Task: estimate the r²SCAN result for orthorhombic Ti5MoIr6 (space group Immm, No. 71).
Answer: bulk modulus 257 GPa

Q: What does r²SCAN+U give for monoclinic MgMnSi2O6 (space group C2/c, No. 15)?
A: The rms displacement at 298 K (Mg, a) is 0.099 Å, the rms displacement at 298 K (Mg, b) is 0.095 Å, the rms displacement at 298 K (Mg, c) is 0.076 Å, the rms displacement at 298 K (Mn, a) is 0.082 Å, the rms displacement at 298 K (Mn, b) is 0.081 Å and the rms displacement at 298 K (Mn, c) is 0.070 Å.

Q: What does r²SCAN give for the (110) surface of Nb3In (space group Pm-3n) (ending in half a plane of In over Nb)?
A: The work function is 4.36 eV.

Q: What does LDA give for hexagonal MnPtGa (space group P63/mmc)?
A: The formation energy is -0.30 eV per atom.

Task: estimate the r²SCAN result for hexagonal YFe3Si2 (space group P6/mmm, No. 191).
Answer: mean Bader charge (Y) 1.68 e, mean Bader charge (Fe) -0.21 e and mean Bader charge (Si) -0.53 e

Q: What does r²SCAN+rVV10 give for α-caesium lead iodide?
A: The field gradient Vzz (Cs) is 0.00 ×10²¹ V/m², the field gradient Vzz (Pb) is 0.00 ×10²¹ V/m², the field gradient Vzz (I) is 32.5 ×10²¹ V/m², the field gradient's asymmetry (I) is 0.00, the quadrupole coupling size (I) is 541 MHz and the highest NQR line (I) is 162 MHz.

Q: What does r²SCAN give for rhombohedral La3YO6 (space group R-3, No. 148) (remark: without LO-TO splitting)?
A: The highest zone-center phonon frequency is 557 cm⁻¹.

Q: What does derived from Eliashberg theory (on r²SCAN's linear response, with PBEsol's spin-orbit correction) give for orthorhombic Ti3Ta2B6 (space group Cmmm, No. 65)?
A: The depairing current density without defects is 0.00 MA/cm².

Q: What does r²SCAN+rVV10 give for Ge–As–Sb–Te glass (44 at.% Ge, 6 at.% As, 20 at.% Sb and 30 at.% Te) (remark: a learned potential made the glass; this method failed its lab check; its conductivities tend to be low)?
A: The Allen-Feldman thermal conductivity at 300 K is 0.173 W/(m K) and the thermal diffusivity at 300 K is 0.127 mm²/s.

Task: estimate the r²SCAN result for tetragonal BiPtScO6 (space group P42nm, No. 102) (remark: without LO-TO splitting).
Answer: highest zone-center phonon frequency 723 cm⁻¹

Task: estimate the r²SCAN+rVV10 with HSE06 band edges result for orthorhombic AlInN2 (010) [wurtzite (10-10)] with an orthorhombic IrSi (101) overlayer (remark: this method failed a lab check: a barrier's change between two metals on one substrate).
Answer: electron barrier 0.222 eV and hole barrier 2.29 eV

Q: What does r²SCAN give for tetragonal Rb4Mg3H10 (space group I4/mmm, No. 139)?
A: The energy above hull is 6 meV/atom, the cohesive energy is 2.18 eV/atom and the density is 2.73 g/cm³.